{"compound": "MnZr3Si2", "space_group": "Pnma, #62", "method": "r²SCAN", "distance to the convex hull [meV per atom]": 123, "cohesion energy [eV/atom]": 5.61, "DOS(EF) [per eV per atom]": 0.56, "bare Sommerfeld coefficient [mJ/(mol K²)]": 7.92, "density [g/cm³]": 5.92}
{"compound": "molybdenum tetraphosphide (MoP4)", "space_group": "C2/m, #12", "method": "PBEsol+DMFT", "γel [mJ/(mol K²)]": 4.880}
{"compound": "Ba4Sc3TcO12", "space_group": "Im-3m", "method": "r2SCAN, quasi-harmonic to first order, at constant pressure, with the electrons' part, if any", "r2SCAN isobaric heat capacity at 300 K [J/(mol K)]": 414}
{"compound": "Ti2Pt", "space_group": "I4/mmm", "method": "PBEsol+DMFT", "γel [mJ/(mol K²)]": 4.335}
{"compound": "TiTaB4", "space_group": "Pmmm, #47", "system": "(1,1) superlattice", "method": "PBEsol+DMFT", "γel [mJ/(mol K²)]": 3.624}
{"compound": "NiAu", "space_group": "P4/nmm", "method": "r²SCAN", "distance to the convex hull [meV per atom]": 87, "cohesion energy [eV/atom]": 3.95, "DOS(EF) [per eV per atom]": 0.67, "bare Sommerfeld coefficient [mJ/(mol K²)]": 3.16, "density [g/cm³]": 15.06, "formation energy per atom including spin-orbit coupling [eV/atom]": 0.076}
{"compound": "FeMgF5", "space_group": "P21/c, #14", "method": "r2SCAN+U", "phonon entropy Sph(50 K) [J/(mol K)]": 9.8, "phonon entropy Sph(100 K) [J/(mol K)]": 39.2, "phonon entropy Sph(200 K) [J/(mol K)]": 103.6, "phonon entropy Sph(298 K) [J/(mol K)]": 156.1, "phonon entropy Sph(600 K) [J/(mol K)]": 266.0, "phonon entropy Sph(1000 K) [J/(mol K)]": 352.1}
{"compound": "Hg2Ag3Cl8", "space_group": "C2/m, #12", "method": "r2SCAN+rVV10", "distance to the convex hull [meV per atom]": 56, "cohesion energy [eV/atom]": 2.34, "DOS(EF) [per eV per atom]": 0.58, "bare Sommerfeld coefficient [mJ/(mol K²)]": 17.8, "density [g/cm³]": 5.16, "formation energy per atom including spin-orbit coupling [eV/atom]": -0.687}